PBE+U run on K5FeO4 (#59) finished: unit cell volume (20 atoms) = 412.8 Å³, volume per atom = 20.64 Å³
r2SCAN run on CsK(ClO4)2 (#166) finished: unit cell volume (hexagonal axes) = 617.4 Å³, number of formula units Z = 3
LDA run on ScInN2 (#156) finished: unit cell volume (4 atoms) = 58.02 Å³, volume per atom = 14.50 Å³
PBEsol run on EuGe2-type CaSi2 (P-3m1) finished: cell volume = 62.66 Å³, number of atoms in the cell = 3
PET-MAD-S 1.6 (machine-learned potential) run on Na2NbNO6 (R32) finished: unit-cell volume (hexagonal axes) = 425.3 Å³, number of atoms in the cell = 30
LDA run on InB7N7P (#44) finished: volume of the conventional unit cell = 341.7 Å³, number of atoms in the cell = 32, volume per atom = 10.68 Å³
r2SCAN run on La2InGe (#38) finished: cell volume = 240.0 Å³, number of formula units Z = 2, volume per atom = 30.00 Å³
PBEsol run on Tl2Mn3Se4 (#69) (remark: not the ground state) finished: cell volume (36 atoms) = 774.9 Å³, volume per atom = 21.52 Å³